Calculated properties

Crystal & Space group & Functional & Unit cell volume (12 atoms) [Å³] \\
\hline
SrMgC4 & P42/nnm & r2SCAN & 254.5 \\